Q: What does r²SCAN give for Ca5Ga2O3N2 [I4/mmm]?
A: The energy of formation is -2.03 eV/atom.

Task: estimate the r²SCAN result for Y5PtSe4 [I4/mmm].
Answer: plasma frequency 3.66 eV, rms Fermi velocity 4.78 ×10⁵ m/s, resistivity times mean free path 19.6 ×10⁻¹⁶ Ω m², lowest plasma frequency 2.73 eV, highest plasma frequency 4.04 eV and resistivity times mean free path along best axis 18.1 ×10⁻¹⁶ Ω m²

Q: What does r2SCAN+D3(BJ) give for K2NaLiSSe [Pmm2] (+0.5% biaxial strain in the (100) plane)?
A: The static permittivity is 9.0.

Task: estimate the r²SCAN result for Pd4AuGa [Cmmm].
Answer: mean interband ε2 from 800 to 2500 nm 44

Q: What does r2SCAN+rVV10 give for C10H10BrNO3S [P-1]?
A: The electron density of states mass is 6.4 m_e, the effective density of conduction states at 300 K is 4e+20 per cm³, the distance to the next conduction band is 0.06 eV, the hole mass is 16 m_e, the hole density of states mass is 12 m_e and the effective density of valence states at 300 K is 9.9e+20 per cm³.

Q: What does r2SCAN+rVV10 give for C8H12ClN3O3S [P2_1]?
A: The energy above hull is 207 meV/atom, the cohesive energy is 4.53 eV/atom and the density is 1.67 g/cm³.

Task: estimate the r2SCAN+rVV10 result for the (20-1) facet of La6Ir2Te3Se [C2/m] (outermost layer half a plane of Te, subsurface Te and 3 La).
Answer: outer atoms move out from slab middle (Te) -0.03 Å

Q: What does HSE06 give for the (110) surface of CaFeGaO4 [Cmcm] (ending in half a plane of Ca over 2 O, from the bulk band edges)?
A: The surface electron affinity is 0.80 eV.

Q: What does r2SCAN+rVV10 give for Ba3Se2S [P-3m1] (at 600 K)?
A: The frequency below which heat is carried in 100 nm grains (50%) is 57 cm-1 and the frequency below which heat is carried in 100 nm grains (90%) is 93 cm-1.

Task: estimate the r2SCAN+rVV10 result for TbTe (100) deposited on AgGaSe2 (101) (remark: this method failed a lab check: work of separation).
Answer: work of separation 1.02 J/m²

Q: What does r²SCAN give for W2B3 [Imm2]?
A: The electrons per atom (filled shells, W 5d) is 4.9, the band centre from the Fermi level (filled shells, W 5d) is -4.39 eV, the electrons per atom (filled shells, B 2p) is 2.5 and the band centre from the Fermi level (filled shells, B 2p) is -5.98 eV.

Task: estimate the r²SCAN result for Ni7PdPt3 [P1].
Answer: plasma frequency 4.85 eV, rms Fermi velocity 3.19 ×10⁵ m/s, resistivity times mean free path 9.12 ×10⁻¹⁶ Ω m², lowest plasma frequency 4.63 eV, highest plasma frequency 5.03 eV and resistivity times mean free path along best axis 8.58 ×10⁻¹⁶ Ω m²